orthorhombic dysprosium iron boride DyFeB$_4$ in Pbam
functional: r²SCAN
plasma frequency: 2.13 eV
rms Fermi velocity: 2.85 ×10⁵ m/s
resistivity times mean free path: 33.5 ×10⁻¹⁶ Ω m²
lowest plasma frequency: 1.75 eV
highest plasma frequency: 2.44 eV
resistivity times mean free path along best axis: 27.7 ×10⁻¹⁶ Ω m²